We ran SevenNet-l3i5 (machine-learned potential) on ZrPdGe2 in P4/nmm and found that its K_0 is 126 GPa.